1. GaAl5N5Sb (P3m1): HISS calculated bandgap energy 0.0 eV
2. YZn2Al (Cmcm): DFT (r2SCAN) unit-cell parameter a 4.409 Å, lattice constant b 10.33 Å, unit-cell edge length c 6.496 Å, mass per unit volume 5.539 g cm⁻³, ⟨dNN⟩ 2.669 Å
3. ZrCoGa (P-62m): DFT (r2SCAN) worst-axis ρ0λ 27.9 ×10⁻¹⁶ Ω m², spin polarisation of the current 9 %
4. BiZn2SbO6 (R3): DFT (r2SCAN) (remark: signs depend on the cell's orientation) r33 -24.0 pm/V, r51 -1.57 pm/V, r11 -0.32 pm/V, r22 -0.27 pm/V, r41 -0.09 pm/V, r13 0.01 pm/V
5. ZnGa2TeS3 (P1): DFT (r2SCAN) centroid of the occupied Te 5s PDOS (E_VBM = 0) -10.46 eV, Te 5p orbital occupancy per atom 4.4, centroid of the occupied Te 5p PDOS (E_VBM = 0) -1.93 eV, S 3p orbital occupancy per atom 4.7, centroid of the occupied S 3p PDOS (E_VBM = 0) -2.88 eV
6. Ba2SnTe4 (P21/c): r2SCAN+rVV10 centroid of the occupied Te 5s PDOS (E_VBM = 0) -10.48 eV, Te 5p orbital occupancy per atom 4.8, centroid of the occupied Te 5p PDOS (E_VBM = 0) -1.85 eV
7. CuAl0.75B0.25Se2 (I-42d), random alloy: hybrid DFT (HSE06) calculated band gap including spin-orbit coupling 2.33 eV
8. CaAsO2Cl (P21/m): DFT (r2SCAN) enthalpy of formation -2.2 eV/atom
9. CaV(BO3)2 (P-1): r2SCAN+U dE_g/dP -2.8 meV/GPa, calculated ∂Eg/∂(ln V) 0.35 eV, calculated logarithmic volume derivative of the minimum direct bandgap -0.13 eV, d ln μ/d ln V of the magnetic moment μ 0.42, bulk modulus of elasticity 125 GPa
10. Cd2ZnS3 (Imm2), hole carriers: r2SCAN with spin–orbit coupling thermoelectric power at 300 K and a carrier density of 1e+18 cm⁻³ 543 μV/K, thermoelectric power at 300 K and a carrier density of 1e+19 cm⁻³ 351 μV/K, thermoelectric power at 300 K and a carrier density of 1e+20 cm⁻³ 189 μV/K, thermoelectric power at 300 K and a carrier density of 1e+21 cm⁻³ 72 μV/K
11. Fe4GeC12O12S4 (P-1): DFT (r2SCAN) clamped-ion permittivity ε∞ computed with the r2SCAN functional 3.36
12. CoSi on Si(111), with segregated Te: r2SCAN with HSE06 band edges (remark: this method failed its lab check) n-type SBH 0.25 eV, p-type SBH 0.87 eV
13. ordered CoSi0.5Ge0.5 (C2/m), (2,2) superlattice: DFT (r2SCAN) mean Ge–neighbor distance (6 nearest neighbors) 2.367 Å, mean Si–neighbor distance (6 nearest neighbors) 2.390 Å
14. C15H16N2O3 (P-1): r2SCAN+rVV10 N 2p orbital occupancy per atom 3.1, centroid of the occupied N 2p PDOS (E_VBM = 0) -5.61 eV
15. SrLa3Pd8 (R3m): DFT (r2SCAN) bulk modulus 108 GPa
16. Ra2SrPoO6 (R-3): DFT (r2SCAN) Po 6p orbital occupancy per atom 1.3, centroid of the occupied Po 6p PDOS (E_VBM = 0) -3.92 eV, O 2p orbital occupancy per atom 5.2, centroid of the occupied O 2p PDOS (E_VBM = 0) -1.29 eV